compound  space group  method  result
SnO  Cmcm  r2SCAN+rVV10  volume of the unit cell (8 atoms) 171.4 Å³
Ca2PtNiO6  #148  PET-OMat-S (machine-learned potential)  volume of the unit cell (hexagonal axes, Z = 3) 355.4 Å³
PbSiCSn  #156  rVV10  volume of the unit cell 259.8 Å³; number of formula units Z 3
Ti3Nb3Al2C4  P3m1  DFT-PBEsol  volume of the unit cell (12 atoms) 154.0 Å³
CaBiNiO(PO4)2  #62  r2SCAN+U  volume of the unit cell 719.6 Å³; number of formula units Z 4
Ba2PdTiO6  #225  r2SCAN+rVV10  volume of the unit cell (Z = 4) 507.6 Å³
Ca2As2O7  P21/c  DFT (r2SCAN)  volume of the unit cell 594.4 Å³; number of atoms in the cell 44; volume per atom 13.51 Å³
Cu3Se2  #99  DFT-PBE  volume of the unit cell 85.66 Å³; number of atoms in the cell 5; volume per atom 17.13 Å³
AgFeW2O8  #13  r2SCAN+U  volume of the unit cell 288.5 Å³; number of atoms in the cell 24
BeZnS2  #31  SG4  volume of the unit cell 131.6 Å³; number of formula units Z 2
Ta2NbAsO10  #8  DFT-PBEsol  volume of the unit cell (Z = 2) 355.7 Å³
SrCoO3  Cmcm  DFT (r2SCAN)  volume of the unit cell (Z = 4) 217.8 Å³; volume per atom 10.89 Å³
Ta3NbCo2  #42  DFT (r2SCAN)  volume of the unit cell (24 atoms) 367.7 Å³
LuInW2O8  #164  DFT-PBEsol  volume of the unit cell (12 atoms) 224.5 Å³
Pr2Fe2O3Te2  #139  DFT (r2SCAN)  volume of the unit cell 344.9 Å³; number of formula units Z 2
Cd3Be3SSe5  P3m1  PBE+D3  volume of the unit cell (Z = 1) 263.5 Å³
sodium yttrium sulfide  #166  SevenNet-0 (machine-learned potential)  volume of the unit cell (hexagonal axes) 276.6 Å³; number of atoms in the cell 12; volume per atom 23.05 Å³
MnFeP2O7  #1  r2SCAN+U  volume of the unit cell (Z = 1) 124.6 Å³; volume per atom 11.33 Å³
AgSiTe2  P-1  r2SCAN+rVV10  volume of the unit cell 249.4 Å³; number of formula units Z 2; volume per atom 31.18 Å³
Ag2CdTiTe4  I-42m  DFT (r2SCAN)  volume of the unit cell 519.5 Å³; number of formula units Z 2; volume per atom 32.47 Å³
WTiMo2Te8  #6  rev-vdW-DF2  volume of the unit cell 316.7 Å³; number of atoms in the cell 12
RbMnBi  #129  r2SCAN+rVV10  volume of the unit cell 197.3 Å³; number of atoms in the cell 6
Ca4O2TeSe  #38  DFT-PBEsol  volume of the unit cell 353.6 Å³; number of formula units Z 2; volume per atom 22.10 Å³
In4P3Bi  #121  DFT-PBEsol  volume of the unit cell (Z = 2) 449.0 Å³